crystal & space group & system & theory & m_e* [mₑ] \\
\hline
As2CO5 & P1 & - & r2SCAN+rVV10 & 2.60 \\
MgNa4Se6Si2 & C2 & - & r²SCAN & 0.79 \\
CsH2PtRb & R3m & - & r2SCAN+rVV10 & 0.75 \\
BaCa3H4Mg4Sb4 & I4mm & - & vdW-DF2 & 0.34 \\
C11H12ClNO3 & P-1 & - & r2SCAN+rVV10 & 8.60 \\
Br6KSrU & P-31c & - & r2SCAN+U & 17.00 \\
AgCaO4V & P21/m & - & r²SCAN & 5.70 \\
Li3Se8Tm3Zr & R-3m & - & r²SCAN & 0.73 \\
Ga5InSSe5 & Cm & - & LDA & 0.11 \\
Al5AsGaP5 & P3m1 & -2.4% biaxial strain in the (0001) plane & HSE06 & 0.31 \\
GaGe2NaO6 & C2/c & - & r²SCAN & 0.35 \\
C12H12CdCl2N2O2 & P-1 & - & r2SCAN+rVV10 & 2.70 \\